Simulation summary

With r2SCAN+rVV10, we obtain for amorphous Hf53Si47 oxynitride with 8% N (remark: a learned potential made the glass) a mass per unit volume of 5.931 g/cm³, a modulus of elasticity of 105 GPa, a mean cation coordination number of 4.97, a mean bond distance of 1.925 angstrom and a ΔE_f of -3.15 eV/atom.

With r²SCAN, we obtain for ZnMg2S3 (space group Cc, no. 9) a crystal density of 2.69 g/cm³, a decomposition energy (negative if stable) of 31 meV/atom and an E_coh per atom of 3.71 eV/atom.

With r2SCAN+rVV10, we obtain for non-crystalline Si–B–Al–O–N (34.4 at.% Si, 2.3 at.% B, 1.9 at.% Al, 33.7 at.% O and 27.6 at.% N) (remark: a learned potential made the glass) a volumetric mass density of 2.65 g/cm³.

With r2SCAN+rVV10, we obtain for amorphous Sb48Te29Se23 (remark: a learned potential made the glass) a volumetric mass density of 5.71 g/cm³.